Fe$_{6}$CoSi (P4/mmm), (110)-plane biaxial strain: +1.5%; PBEsol+DMFT; long-time d-shell moment in the paramagnet (maximum over sites): 2.120 μ_B; largest instantaneous d-electron local moment: 2.470 μ_B
IrNi$_{2}$ (I4/mmm); PBEsol+DMFT; long-time d-shell moment in the paramagnet (maximum over sites): 0.185 μ_B; largest instantaneous d-electron local moment: 1.060 μ_B; mass enhancement factor: 1.477
AlB2-type TiB2 (P6/mmm); PBEsol+DMFT; long-time d-shell moment in the paramagnet (maximum over sites): 0.042 μ_B; largest instantaneous d-electron local moment: 1.550 μ_B; mass enhancement factor: 1.085
VMnRuCo (F$\bar{4}$3m); PBEsol+DMFT; long-time d-shell moment in the paramagnet (maximum over sites): 3.424 μ_B; largest instantaneous d-electron local moment: 3.616 μ_B
Ta$_{2}$Mo (P4/mmm); PBEsol+DMFT; long-time d-shell moment in the paramagnet (maximum over sites): 0.097 μ_B; largest instantaneous d-electron local moment: 1.723 μ_B; mass enhancement factor: 1.037
In$_{4}$CuO$_{7}$ (C2/m); PBEsol+DMFT; long-time d-shell moment in the paramagnet (maximum over sites): 0.256 μ_B; largest instantaneous d-electron local moment: 0.835 μ_B; mass enhancement factor: 1.937
Ti$_{3}$Te (Pm$\bar{3}$n), [001] axis strained uniaxially by +1%; PBEsol+DMFT; long-time d-shell moment in the paramagnet (maximum over sites): 0.290 μ_B; largest instantaneous d-electron local moment: 1.701 μ_B; mass enhancement factor: 1.273
Co3Al (Fm-3m), Cu substituting for Co (next to 4 Al and 4 Co), 1 in 24; PBEsol+DMFT; long-time d-shell moment in the paramagnet (maximum over sites): 1.580 μ_B; largest instantaneous d-electron local moment: 1.862 μ_B
CoNiO$_{3}$ (R$\bar{3}$); PBEsol+DMFT; long-time d-shell moment in the paramagnet (maximum over sites): 1.504 μ_B; largest instantaneous d-electron local moment: 1.721 μ_B
VGe2 (I4/mmm); PBEsol+DMFT; long-time d-shell moment in the paramagnet (maximum over sites): 0.207 μ_B; largest instantaneous d-electron local moment: 1.903 μ_B; mass enhancement factor: 1.251
YV$_{2}$Al$_{4}$ (I4/mmm), in the YTi$_{2}$Al$_{4}$ lattice; PBEsol+DMFT; long-time d-shell moment in the paramagnet (maximum over sites): 0.664 μ_B; largest instantaneous d-electron local moment: 2.091 μ_B; mass enhancement factor: 1.521
Ti5Se4 (I4/m), Hf substituting for Ti (7-fold site), 1 in 15; PBEsol+DMFT; long-time d-shell moment in the paramagnet (maximum over sites): 0.248 μ_B; largest instantaneous d-electron local moment: 1.655 μ_B
Mn$_{3}$Si (trimanganese silicide) (Pm$\bar{3}$m), in the Mn$_{3}$Ge lattice; PBEsol+DMFT; long-time d-shell moment in the paramagnet (maximum over sites): 2.824 μ_B; largest instantaneous d-electron local moment: 3.193 μ_B
LaTiAlGe2 (I-4m2); PBEsol+DMFT; long-time d-shell moment in the paramagnet (maximum over sites): 0.282 μ_B; largest instantaneous d-electron local moment: 1.653 μ_B; mass enhancement factor: 1.135
CuNi$_{3}$Sn$_{2}$Sb (Cm); PBEsol+DMFT; long-time d-shell moment in the paramagnet (maximum over sites): 0.045 μ_B; largest instantaneous d-electron local moment: 0.960 μ_B; mass enhancement factor: 1.177
ordered W$_{0.5}$Mo$_{0.5}$IrCo$_{2}$ (Amm2); PBEsol+DMFT; long-time d-shell moment in the paramagnet (maximum over sites): 0.363 μ_B; largest instantaneous d-electron local moment: 1.769 μ_B; mass enhancement factor: 1.516
ZnTi2O4 (Fd-3m); PBEsol+DMFT; long-time d-shell moment in the paramagnet (maximum over sites): 0.376 μ_B; largest instantaneous d-electron local moment: 1.347 μ_B; mass enhancement factor: 1.689
Co4PtGe4 (I4/mmm); PBEsol+DMFT; long-time d-shell moment in the paramagnet (maximum over sites): 0.399 μ_B; largest instantaneous d-electron local moment: 1.489 μ_B; mass enhancement factor: 1.723
LaPdPb$_{2}$Si (I4mm); PBEsol+DMFT; long-time d-shell moment in the paramagnet (maximum over sites): 0.000 μ_B; largest instantaneous d-electron local moment: 0.700 μ_B; mass enhancement factor: 1.003
γ2-Mn5Al8 (R3m); PBEsol+DMFT; long-time d-shell moment in the paramagnet (maximum over sites): 2.338 μ_B; largest instantaneous d-electron local moment: 2.862 μ_B
ordered HfV$_{2}$As$_{0.5}$P$_{0.5}$ (Amm2), 1/1 SL; PBEsol+DMFT; long-time d-shell moment in the paramagnet (maximum over sites): 0.192 μ_B; largest instantaneous d-electron local moment: 1.878 μ_B; mass enhancement factor: 1.253
Hf$_{2}$TiS$_{3}$Se$_{3}$ (R3); PBEsol+DMFT; long-time d-shell moment in the paramagnet (maximum over sites): 0.000 μ_B; largest instantaneous d-electron local moment: 1.435 μ_B
FePd2Rh (I-4m2), at 4 GPa; PBEsol+DMFT; long-time d-shell moment in the paramagnet (maximum over sites): 2.834 μ_B; largest instantaneous d-electron local moment: 2.987 μ_B
ordered YCo$_{4}$Si$_{0.5}$Ge$_{0.5}$ (Immm); PBEsol+DMFT; long-time d-shell moment in the paramagnet (maximum over sites): 0.666 μ_B; largest instantaneous d-electron local moment: 1.550 μ_B; mass enhancement factor: 2.154